| Compound | Symmetry | Theory | Result |
|---|---|---|---|
| WPtCu | I4mm, #107 | MACE-MPA-0 (machine-learned potential) | volume of the unit cell 86.65 Å³; number of atoms in the cell 6 |
| LiGaAs2O7 | C2, #5 | r²SCAN | volume of the unit cell (Z = 2) 248.6 Å³ |